First-principles data

optB86b-vdW gives AlGa₃N₃As (space group P3m1) a N(E) within ~0.2 eV of EF of 0.129 states/eV per atom.
r²SCAN predicts that Ni₅Nb₂Te₆ (space group P-1) has a 5p-projected electron count per Te site in the occupied bands of 4.3 and an EF-referenced center of mass of the occupied Te 5p partial DOS of -3.63 eV.
r²SCAN predicts that SnIn₂Mg (space group P4/mmm) has an avg. Bader vol. (Mg) of 8.4 Å3, an avg. Bader vol. (In) of 28.0 Å3 and an avg. Bader vol. (Sn) of 34.5 Å3.
r2SCAN+rVV10 gives PbPt₂RaFr₃Sb₃ (space group Pm) a ρ of 7.92 g/cm3 and an E_hull (compound itself excluded from the hull) of 45 meV/atom.
r2SCAN+rVV10 predicts that the (100) surface of Pb2P2Se6 (space group P21/c) has a surface energy of 0.29 J/m^2.
r2SCAN+rVV10 gives a random alloy of Ga0.633Au0.367Sb (space group F-43m) an average Ga–Sb nearest-neighbor distance of 2.64 angstrom and an average Au–Sb nearest-neighbor distance of 2.65 angstrom.
r2SCAN+rVV10 predicts that C₆H₁₁ClNO₂Rh (space group P-1) has an energy above hull (E_hull) of 163 meV/atom, an atomization energy per atom of 4.44 eV per atom and a ρ of 1.94 g/cm3.
HSE06 with r2SCAN's spin-orbit shift predicts that 1L-WSTe/1L-HfSe₂ (remark: unreliable, as it has next to no gap) has a calculated bandgap of the bottom layer of 1.132 eV and a calculated bandgap of the top layer of 1.649 eV.
r2SCAN+rVV10 with HSE06 band edges predicts that F_Se in ZnErCsSe₃ (space group Cmcm) (8f site at (0, 0.38, 0.56), most favorable growth conditions for the defect) has a defect formation energy with EF halfway between the VBM and CBM of 1.27 eV.
DD-RSH-CAM predicts that Au_Ti in rutile (TiO₂) (remark: further charges may be stable) has a (+/-) transition level above the valence band of 1.79 eV, a (+/-) transition level below the conduction band of 2.28 eV, a (-/2-) double acceptor level above the valence band of 2.39 eV, a (-/2-) double acceptor level below the conduction band of 1.68 eV, a (2-/3-) triple acceptor level above the valence band of 2.84 eV and a (2-/3-) triple acceptor level below the conduction band of 1.23 eV.
SevenNet-l3i5 (machine-learned potential) predicts that Sr₂LiNTe (space group P4/mmm) has a cell volume per atom of 24.3 Å³/atom.
r2SCAN+U predicts that VSnO₄(1 1 0) surface (space group Cmmm) (O termination above Sn, from the bulk band edges) has a CBM depth below vacuum of 6.39 eV.
HSE predicts that BeSiN₂ (space group Pca2₁) has a calculated smallest valence-to-conduction band separation at the same k-point of 5.76 eV.
r2SCAN+rVV10 gives CaSb₂F₁₂ (space group C2) a hole DOS mass mdh of 17 m_e, a Nv at 300 K of 1.8e+21 per cm³ and an energy separation ΔE to the next valence band of 0.00 eV.
HSE gives Al2PuAmO6 (space group Cm) a calculated energy gap of 1.50 eV.
r²SCAN gives the Ba₃Pt/a-ZrO₂ interface (remark: a learned potential made the glass) a work function of the metal surface exposed by separating the interface of 2.341 eV.
r²SCAN gives Rh₅V₄Sb₅ (space group I-4) a magnetic moment of 0.00 μB per atom.
r²SCAN gives LaRu2Ga2 (space group I4/mmm) an absorption cross section per particle volume (C_abs/V) for a small sphere immersed in water, 400 to 700 nm of 14 μm²/μm³ and an absorption cross section per particle volume (C_abs/V) for a small sphere immersed in water, 700 to 1350 nm of 4.0 μm²/μm³.
r2SCAN with HSE06 band edges gives the crystalline Ta₃NbN₄/a-ZrO₂ interface, with 4.5 interfacial O atoms per nm² (remark: a learned potential made the glass; doubtful) a p-type Schottky barrier height of 3.418 eV.
r²SCAN predicts that TiCrP (space group P-62m) has a plasma frequency of 1.95 eV, a Fermi-surface rms average of vF of 2.17 ×10⁵ m/s, a figure of merit ρ0λ of 29.7 ×10⁻¹⁶ Ω m², a ħω_p,min of 1.70 eV, a largest principal plasma frequency of 2.37 eV and a resistivity–mean free path product along the best axis of 19.5 ×10⁻¹⁶ Ω m².
r2SCAN+rVV10 gives In2UI4Cl2 (space group C2/m) an energy above hull (E_hull) of 91 meV/atom, an atomization energy per atom of 3.30 eV per atom, a ρ of 5.13 g/cm3 and a formation enthalpy with spin-orbit coupling of -1.097 eV per atom.
r²SCAN predicts that Li4Ba (space group P63/mmc) has a TCR at 300 K of 0.36 % per K, a 77 K resistivity of 8.2 μΩ-cm, a 300 K resistivity of a 8 nm line along the most conductive of the three axes of 51 μΩ-cm, a current-weighted electron mean free path at 300 K of 6.0 nm, a Drude momentum relaxation time at 300 K of 14 fs and a carrier thermal conductivity at 300 K according to the Wiedemann–Franz law of 15 W/m-K.
r²SCAN predicts that BiSc₂S (space group R3m) has an unscreened plasma energy of the conduction electrons of 3.43 eV, a minimum unscreened ħω_p over polarizations of 2.39 eV, a lowest plasmon frequency of 17.17 eV, a solar absorptance of an opaque sample of 50 %, a T_vis of a 10 nm film of 29 % and a hyperbolic bandwidth of 0.09 eV.
r²SCAN predicts that a neutral Y-on-Au antisite in YRhAu2 (space group I4/mmm) (36-atom cell, from the pure elements) has an E_form of -0.17 eV.
r²SCAN predicts that Y4PS3 (space group I4/mmm) (remark: metallic, and in good metals electrons carry most of the heat) has a ratio of bulk modulus to shear modulus of 1.68, a speed of longitudinal sound waves of 6.10 km/s, a transverse sound velocity of 3.51 km/s, an average sound speed v_avg of 3.90 km/s, a ΘD of 417 K and a κL,min of 0.94 W/m-K.
r2SCAN with HSE06 band edges predicts that Mg_Ga in ordered Sc₀.₁₂₅Ga₀.₈₇₅N (space group Cm) (on the 4b lattice site at 0.25, 0.25, 0.5) (remark: further charges may be stable) has a (0/-) acceptor level above the valence band of 0.62 eV and a (0/-) acceptor level below the conduction band of 2.76 eV.
HISS predicts that BiPdCe (space group P6₃/mmc) has a calculated energy gap of 0.00 eV.
r²SCAN gives AuCa₃Si₃ (space group C2/m) a plasma frequency of 2.68 eV, a Fermi-surface rms average of vF of 5.35 ×10⁵ m/s, a figure of merit ρ0λ of 37.8 ×10⁻¹⁶ Ω m², a ħω_p,min of 1.38 eV, a largest principal plasma frequency of 3.66 eV and a resistivity–mean free path product along the best axis of 21.7 ×10⁻¹⁶ Ω m².
HSE predicts that a nearest-neighbor Ag_Zn–Li_Zn pair in wurtzite ZnO (space group P6₃mc) (remark: a level of Li_Zn(0) may be missing; Li_Zn probably holds its hole too weakly here) has a complex binding energy (EF at the VBM, isolated defects minus complex) of 0.45 eV and a complex binding energy (neutral defects, isolated defects minus complex) of 0.72 eV.
r2SCAN+U predicts that ZnFe2V3O11 (space group P-1) has an elastic stiffness C45 of 0.1 GPa, an elastic stiffness C46 of -2.9 GPa and an elastic stiffness C56 of 1.2 GPa.
r²SCAN gives SrAg9Zn2 (space group I41/amd) an avg. Bader vol. (Sr) of 20.0 Å3, an avg. Bader vol. (Ag) of 19.9 Å3 and an avg. Bader vol. (Zn) of 14.3 Å3.
r2SCAN+rVV10 gives C₅H₂N₄ (space group Pca2₁) a ratio of bulk modulus to shear modulus of 2.48, a speed of longitudinal sound waves of 4.40 km/s, a transverse sound velocity of 2.25 km/s, an average sound speed v_avg of 2.52 km/s, a ΘD of 331 K and a κL,min of 0.96 W/m-K.